DFT results

At the phonons alone in r2SCAN, at 300 K level, Ag3Hg (P63/mmc) shows a mean free path of electrons at 300 K in r2SCAN of 20.9 nm.